First-principles data

non-crystalline Ge18Te12Se70
functional: r2SCAN with HSE06's shift
remark: a learned potential made the glass; this method failed a lab check: Tauc gap, between like materials
calculated Tauc gap energy ET: 1.412 eV

HgLiPS4 (space group #82)
functional: r2SCAN meta-GGA
effective mass of holes in the a–b plane: 1.2 m₀
hole effective mass along [001]: 1.3 m₀